ZrHf3O8 in C222 by DFT-PBE => unit cell volume 342.1 Å³, number of formula units Z 2
VI3 (vanadium triiodide) in Cmcm by r²SCAN+rVV10 => unit cell volume (Z = 4) 573.9 Å³
Sr2Pt2Zn in Immm by DFT-PBE => unit cell volume 239.4 Å³, number of atoms in the cell 10, volume per atom 23.94 Å³
NpRh3 in R-3m by DFT-r2SCAN (remark: doubtful) => volume of the unit cell (hexagonal axes) 194.2 Å³, number of formula units Z 3, volume per atom 16.18 Å³